Calculated properties

At the r2SCAN level, Mn$_{4}$Al$_{13}$Si$_{4}$ (#216) shows a highest mode slope of 6.8 cm-1/GPa, a highest mode Gruneisen parameter of 1.47, a least Gruneisen parameter of modes from 50 cm-1 of 1.1 and a bulk modulus of 104 GPa.